Computed values

Task: estimate the DFT-r2SCAN result for a neutral Ni vacancy in Ni13In9 (space group C2/m) (site 8j at 0.19 0.26 0.16, Ni-rich).
Answer: energy of formation with atoms fixed at their unrelaxed positions 0.19 eV and change in net magnetic moment 0.0 μ_B

Q: What does r2SCAN+rVV10 give for a neutral Va_{As} center in potassium mercury arsenide K4HgAs2 (space group R-3m, No. 166) (As-rich growth conditions)?
A: The energy of formation with atoms fixed at their unrelaxed positions is 2.44 eV.

Task: estimate the DFT-r2SCAN result for a neutral P vacancy in ZrP2 (space group Pnma) (site 4c at 0.11 0.25 0.46, P-rich).
Answer: energy of formation with atoms fixed at their unrelaxed positions 1.30 eV and change in net magnetic moment 0.0 μ_B

Q: What does DFT-r2SCAN give for a neutral Cu vacancy in stannite Cu2CdSnS4 (space group I-42m) (Cu-rich)?
A: The energy of formation with atoms fixed at their unrelaxed positions is 0.77 eV.

Task: estimate the DFT-r2SCAN result for a neutral Va_{Cu} center in auricupride (AuCu3) (Cu-rich growth conditions).
Answer: energy of formation with atoms fixed at their unrelaxed positions 0.80 eV and change in net magnetic moment 0.0 μ_B

Task: estimate the DFT-r2SCAN result for a neutral Va_{Se} center in ordered ZnSe0.75S0.25 (space group R3m, No. 160) (3a site (0, 0, 0.56), Se-rich conditions).
Answer: energy of formation with atoms fixed at their unrelaxed positions 4.54 eV and change in net magnetic moment 0.0 μ_B

Task: estimate the DFT-r2SCAN result for a neutral Va_{O} center in barium ruthenium oxide Ba2Ru7O18 (space group P-1, No. 2) (2i site at (0.32, 0.51, 0.49), O-rich conditions).
Answer: energy of formation with atoms fixed at their unrelaxed positions 3.43 eV and change in net magnetic moment 0.0 μ_B

Q: What does DFT-r2SCAN give for a neutral Va_{La} center in La2Au3Ga4Sn intermetallic (space group P-4m2, No. 115) (La-rich growth conditions)?
A: The energy of formation with atoms fixed at their unrelaxed positions is 4.20 eV.

Task: estimate the DFT-r2SCAN result for a neutral Va_{O} center in strontium niobium oxide SrNb4O11 (space group P6322, No. 182) (4f (1/3, 2/3, z) with z = 0.03, O-rich chemical potentials).
Answer: energy of formation with atoms fixed at their unrelaxed positions 5.39 eV and change in net magnetic moment 0.0 μ_B

Q: What does DFT-r2SCAN give for a neutral Fe vacancy in MnFe3B4 (space group Pm) (site 1a at 0.26 0 0.5, Fe-rich)?
A: The energy of formation with atoms fixed at their unrelaxed positions is 1.97 eV and the change in net magnetic moment is -3.2 μ_B.

Q: What does r2SCAN+rVV10 give for a neutral Va_{Ga} center in ordered Ga0.8Al0.2Sb (space group R3m, No. 160) (3a site (0, 0, 0.6), Ga-rich conditions)?
A: The energy of formation with atoms fixed at their unrelaxed positions is 2.93 eV.

Task: estimate the r2SCAN+rVV10 result for a neutral Va_{In} center in zinc-blende indium arsenide (In-rich growth conditions).
Answer: energy of formation with atoms fixed at their unrelaxed positions 4.29 eV

Q: What does DFT-r2SCAN give for a neutral Va_{Zn} center in spinel Cr2Se4Zn (Zn-rich growth conditions)?
A: The energy of formation with atoms fixed at their unrelaxed positions is 2.55 eV and the change in net magnetic moment is -2 μ_B.

Task: estimate the DFT-r2SCAN result for a neutral Si vacancy in Na4Si23 (space group Pm-3n) (site 16i at 0.18 0.18 0.18, Si-rich).
Answer: energy of formation with atoms fixed at their unrelaxed positions 2.12 eV

Q: What does DFT-r2SCAN give for a neutral Mg vacancy in MgCdSi2P4 (space group I-4) (Mg-rich)?
A: The energy of formation with atoms fixed at their unrelaxed positions is 4.47 eV and the change in net magnetic moment is 2 μ_B.

Q: What does DFT-r2SCAN give for a neutral Bi vacancy in SrBi2O6 (space group P-31m) (Bi-rich)?
A: The energy of formation with atoms fixed at their unrelaxed positions is 11.46 eV and the change in net magnetic moment is 1 μ_B.

Task: estimate the DFT-r2SCAN result for a neutral Co vacancy in mu-Nb6Co7 (space group R-3m) (site 18h at 0.17 0.83 0.93, Co-rich).
Answer: energy of formation with atoms fixed at their unrelaxed positions 2.39 eV

Task: estimate the DFT-r2SCAN result for a neutral Sn vacancy in CaZnSn (space group P63mc) (Sn-rich).
Answer: energy of formation with atoms fixed at their unrelaxed positions 2.78 eV